First-principles data

With r2SCAN+rVV10, we obtain for C₂H₅IN₆PbS (P2₁/c) an exfoliation energy of 24.2 meV/Å², an exfoliation energy of 34 meV/atom, a layer ionisation energy of 5.28 eV and a layer electron affinity of 1.95 eV.
With r2SCAN+rVV10, we obtain for ZrSiTe₄ (Cmc2₁) an exfoliation energy of 23.0 meV/Å², an exfoliation energy of 84 meV/atom, a layer ionisation energy of 4.95 eV and a layer electron affinity of 3.98 eV.
Calculations on C₂H₈CoMoN₂O₄ (P2₁/c) with r2SCAN+rVV10 yield an exfoliation energy of 14.6 meV/Å², an exfoliation energy of 14 meV/atom, a layer ionisation energy of 4.07 eV and a layer electron affinity of 2.50 eV.
With r2SCAN+rVV10, we obtain for ZnGeF4 (C2/c) an exfoliation energy of 11.7 meV/Å², an exfoliation energy of 23 meV/atom, an exfoliation energy from a better stacking of 14.1 meV/Å², a layer ionisation energy of 6.80 eV and a layer electron affinity of 2.66 eV.